When a-ZrAlOx (Zr:Al = 67:33) is calculated with r2SCAN+rVV10 (remark: a learned potential made the glass), the S_vib(300 K) is 2.04 k_B per atom and the zero-point energy is 75.0 meV atom⁻¹.
We ran r2SCAN+rVV10 on a-HfNbYSiOx (Hf:Nb:Y:Si = 36:29:29:6) (remark: a learned potential made the glass) and found that its S_vib(300 K) is 2.36 k_B per atom and its zero-point energy is 69.7 meV atom⁻¹.
When a-TaGeAlOx (Ta:Ge:Al = 58:31:11) is calculated with r2SCAN+rVV10 (remark: a learned potential made the glass), the S_vib(300 K) is 2.31 k_B per atom and the zero-point energy is 76.1 meV atom⁻¹.
When amorphous As22Ge21Se51S6 is calculated with r2SCAN+rVV10 (remark: a learned potential made the glass), the S_vib(300 K) is 4.73 k_B per atom and the zero-point energy is 29.0 meV atom⁻¹.
We ran DFT (r2SCAN) on Fe–P–C metallic glass (83 at.% Fe, 10 at.% P and 7 at.% C) (remark: a learned potential made the glass; some cells are partly ordered) and found that its S_vib(300 K) is 3.28 k_B per atom and its zero-point energy is 42.6 meV atom⁻¹.
When amorphous Al54Hf41Ta5 oxide is calculated with r2SCAN+rVV10 (remark: a learned potential made the glass), the S_vib(300 K) is 2.02 k_B per atom and the zero-point energy is 79.5 meV atom⁻¹.
When amorphous Fe74Zr13Si7Co6 is calculated with DFT (r2SCAN) (remark: a learned potential made the glass; some cells are partly ordered), the S_vib(300 K) is 3.63 k_B per atom and the zero-point energy is 36.4 meV atom⁻¹.
We ran r2SCAN+rVV10 on a-BGeSiOx (B:Ge:Si = 44:36:20) (remark: a learned potential made the glass) and found that its S_vib(300 K) is 1.89 k_B per atom and its zero-point energy is 105 meV atom⁻¹.
We ran DFT (r2SCAN) on amorphous Ta80Si20 (remark: a learned potential made the glass) and found that its S_vib(300 K) is 4.29 k_B per atom and its zero-point energy is 31.1 meV atom⁻¹.
When a-AlSiTiOx (Al:Si:Ti = 79:16:5) is calculated with r2SCAN+rVV10 (remark: a learned potential made the glass), the S_vib(300 K) is 1.60 k_B per atom and the zero-point energy is 92.8 meV atom⁻¹.
When a-BiNbAlOx (Bi:Nb:Al = 63:25:12) is calculated with r2SCAN+rVV10 (remark: a learned potential made the glass), the S_vib(300 K) is 3.01 k_B per atom and the zero-point energy is 60.2 meV atom⁻¹.
We ran r2SCAN+rVV10 on a-Ga–Ge–Te–Se (17 at.% Ga, 14 at.% Ge, 12 at.% Te and 57 at.% Se) (remark: a learned potential made the glass) and found that its S_vib(300 K) is 4.88 k_B per atom and its zero-point energy is 26.9 meV atom⁻¹.
We ran r2SCAN+rVV10 on a-ZnAlOx (Zn:Al = 72:28) (remark: a learned potential made the glass) and found that its S_vib(300 K) is 2.49 k_B per atom and its zero-point energy is 68.2 meV atom⁻¹.
When amorphous Si64Ge31P5 oxide is calculated with r2SCAN+rVV10 (remark: a learned potential made the glass; the cells have voids), the S_vib(300 K) is 1.88 k_B per atom and the zero-point energy is 97.3 meV atom⁻¹.
When a-As–Te–Se (25 at.% As, 57 at.% Te and 18 at.% Se) is calculated with r2SCAN+rVV10 (remark: a learned potential made the glass), the S_vib(300 K) is 5.77 k_B per atom and the zero-point energy is 20.1 meV atom⁻¹.
When a-NbTiSiOx (Nb:Ti:Si = 47:47:6) is calculated with r2SCAN+rVV10 (remark: a learned potential made the glass), the S_vib(300 K) is 2.20 k_B per atom and the zero-point energy is 74.8 meV atom⁻¹.
We ran r2SCAN+rVV10 on a-SiAlLiOx (Si:Al:Li = 59:33:8) (remark: a learned potential made the glass; the cells have voids) and found that its S_vib(300 K) is 1.71 k_B per atom and its zero-point energy is 98.6 meV atom⁻¹.
When a-Si-Al-Zr-O-N (cation ratio Si:Al:Zr = 59:30:11, N/(N+O) = 0.34) is calculated with r2SCAN+rVV10 (remark: a learned potential made the glass), the S_vib(300 K) is 1.56 k_B per atom and the zero-point energy is 98.9 meV atom⁻¹.
We ran DFT (r2SCAN) on Co–B metallic glass (82 at.% Co and 18 at.% B) (remark: a learned potential made the glass) and found that its S_vib(300 K) is 3.10 k_B per atom and its zero-point energy is 47.2 meV atom⁻¹.
When a-Si-Mg-B-O-N (cation ratio Si:Mg:B = 68:26:6, N/(N+O) = 0.45) is calculated with r2SCAN+rVV10 (remark: a learned potential made the glass), the S_vib(300 K) is 1.54 k_B per atom and the zero-point energy is 102 meV atom⁻¹.
When a-Si-Zr-O-N (cation ratio Si:Zr = 90:10, N/(N+O) = 0.42) is calculated with r2SCAN+rVV10 (remark: a learned potential made the glass), the S_vib(300 K) is 1.49 k_B per atom and the zero-point energy is 104 meV atom⁻¹.
We ran DFT (r2SCAN) on amorphous W30Ni25P25Ta20 (remark: a learned potential made the glass) and found that its S_vib(300 K) is 3.85 k_B per atom and its zero-point energy is 36.2 meV atom⁻¹.
When a-Si0.311C0.689:H (39 at.% H, density 1.984 g/cm³) is calculated with r2SCAN+rVV10 (remark: a learned potential made the glass), the S_vib(300 K) is 0.864 k_B per atom and the zero-point energy is 191 meV atom⁻¹.
We ran r2SCAN+rVV10 on a-InAlSnZnOx (In:Al:Sn:Zn = 46:35:11:8) (remark: a learned potential made the glass) and found that its S_vib(300 K) is 2.31 k_B per atom and its zero-point energy is 71.7 meV atom⁻¹.